Simulation summary

Formula & Symmetry & System & Theory & Result \\
\hline
orthorhombic Si4 Ti1 V1 (010) & #38 & 5.2 Å thick & DFT-PBE & average nearest-neighbor distance ⟨d_NN⟩ 2.476 Å; film thickness measured between the outermost atomic centers 3.840 Å; shortest interatomic contact 2.407 Å \\
monoclinic N2 Ti1 Zr1 (010) & #12 & 9.3 Å thick & DFT-PBEsol & average nearest-neighbor distance ⟨d_NN⟩ 2.077 Å; film thickness measured between the outermost atomic centers 7.666 Å; shortest interatomic contact 1.975 Å \\
cubic Br1 K1 & #225 & in the unit cell of KI & DFT-PBEsol & average nearest-neighbor distance ⟨d_NN⟩ 3.507 Å; ⟨d_NN⟩ (Br site, 6-fold coordination) 3.507 Å \\
monoclinic Bi1 Ge2 S5 Sb1 & #8 & -1.5% strain along the [001] axis, no transverse cell relaxation & DFT-r2SCAN & average nearest-neighbor distance ⟨d_NN⟩ 2.469 Å; min. Ge–1NN distance 2.352 Å; distance from Ge to its farthest first-shell neighbor 3.397 Å \\